Simulation summary

c-Si, substitutional C atom neighboring a substitutional Bi atom by DFT-HSE06 => binding energy (Fermi energy at the valence band edge, > 0 is attractive) -0.01 eV, binding energy (Fermi energy at mid-gap, > 0 is attractive) -0.01 eV, binding energy (Fermi energy at the conduction band edge, > 0 is attractive) 0.44 eV, binding energy (neutral defects, > 0 is attractive) 0.31 eV
monoclinic HfO2 (P2_1/c), Ta at the Hf position neighboring S at the O position by DFT-HSE06 (remark: the host may rearrange around S_O–Ta_Hf(+7); S_O–Ta_Hf(+7) may not be converged; S_O(+8) may not be converged; a level of S_O–Ta_Hf may be missing) => binding energy (Fermi level at the host's own trapped hole's level, > 0 is attractive) -1.79 eV